Computed values

- Ag₃TaBr₂Cl₆ [No. 12]: r²SCAN+rVV10 electron mass (along b) 1.9 m_e, electron mass (at 6° from the normal to the ab plane) 2.0 m_e, electron mass (at 6° from a) 4.7 m_e
- Cr₃TeO₈ [No. 186]: r²SCAN+U electron mass (in the ab plane) 4.8 m_e, electron mass (along c) 14 m_e
- BiIn₃S₄ [No. 9]: r²SCAN+rVV10 electron mass (at 3° from the normal to the bc plane) 0.17 m_e, electron mass (along b) 0.31 m_e, electron mass (at 3° from c) 0.35 m_e
- LiUI₆ [No. 5]: r²SCAN+rVV10 electron mass (along b) 7.5 m_e, electron mass (along a) 8.2 m_e
- Ag₃(PO₄)₂ [No. 1]: r2SCAN electron mass (at 15° from a) 1.4 m_e, electron mass (at 10° from the normal to the ab plane) 2.9 m_e, electron mass (at 10° from b) 6.5 m_e
- nickel tungsten oxide (NiWO₄) [No. 13]: r²SCAN+U electron mass (along c) 1.4 m_e, electron mass (along b) 3.2 m_e, electron mass (along a) 20 m_e
- Li₂MnBr₆ [No. 162]: r²SCAN+U+rVV10 electron mass (in the ab plane) 3.7 m_e, electron mass (along c) 1.7 m_e
- Mg₈Mn₃O₁₁ [No. 166]: r²SCAN+U electron mass (in the ab plane) 0.40 m_e, electron mass (along c) 0.69 m_e
- Sr₃FeRhO₆ [No. 167]: r²SCAN+U electron mass (in the ab plane) 22 m_e, electron mass (along c) 19 m_e
- CoTaTe₂ [No. 156]: r²SCAN+rVV10 electron mass (in the ab plane) 0.76 m_e, electron mass (along c) 1.7 m_e
- GdY₂N₃ [No. 164]: r2SCAN electron mass (in the ab plane) 0.16 m_e, electron mass (along c) 0.17 m_e
- Na₆BeS₄ [No. 186]: r2SCAN electron mass (in the ab plane) 0.37 m_e, electron mass (along c) 0.54 m_e
- Cs₄ScNp₃S₈ [No. 166]: r²SCAN+rVV10 electron mass (in the ab plane) 0.38 m_e, electron mass (along c) 0.68 m_e
- C₁₀H₁₂N₂OS₂ [No. 2]: r²SCAN+rVV10 electron mass (at 23° from [101]) 4.1 m_e, electron mass (at 23° from [1−10]) 6.5 m_e, electron mass (at 6° from [11−1]) 15 m_e
- Rb₂MnGeI₆ [No. 1]: r²SCAN+U+rVV10 electron mass (at 13° from [10−1]) 0.37 m_e, electron mass (at 26° from [101]) 1.3 m_e, electron mass (at 18° from b) 2.1 m_e
- HgInGaSe4 [I-4]: r²SCAN+rVV10 electron mass (in the ab plane) 0.12 m_e, electron mass (along c) 0.16 m_e